First-principles data

orthorhombic InNa (Pmmn) by DFT-PBEsol → volume of the conventional unit cell 105.1 Å³, number of atoms in the cell 4, volume per atom 26.28 Å³